DFT results

Crystal & Space group & Functional & Result \\
\hline
MgAl2Se2S2 & R-3m & HSE06+D3 & cell volume V (hexagonal axes) 451.3 Å³; number of atoms in the cell 21; volume per atom 21.49 Å³ \\
Mn₁₂Ge₅ & R32 & DFT-r2SCAN & cell volume V (hexagonal axes, Z = 3) 751.2 Å³; volume per atom 14.73 Å³ \\
Cu2InAlSe4 & I-4 & WC & cell volume V 368.7 Å³; number of atoms in the cell 16 \\
SnGe2O6 & C2 & PET-OMat-S (machine-learned potential) & cell volume V 281.3 Å³; number of atoms in the cell 18 \\
Au₂CaSrSb₂ & Cm & SOGGA11 & cell volume V 347.6 Å³; number of formula units Z 2 \\
ordered Mg₀.₅Zn₀.₅Te & R3m & DFT-PBEsol & cell volume V (hexagonal axes) 366.4 Å³; number of atoms in the cell 12; volume per atom 30.53 Å³ \\
HgRuBa₂N & P4/mmm & SevenNet-0 (machine-learned potential) & cell volume V 142.2 Å³; number of formula units Z 1; volume per atom 28.45 Å³ \\
MoTa₂B₄ & Immm & DFT-r2SCAN & cell volume V 141.7 Å³; number of formula units Z 2 \\